DFT results

Crystal, Space group, Theory, Result
CsCaP, P4/nmm, PET-MAD-S 1.6 (machine-learned potential), unit cell volume 208.7 Å³; number of formula units Z 2
Hf8Bi, I4/mmm, r2SCAN meta-GGA, unit cell volume (18 atoms) 406.8 Å³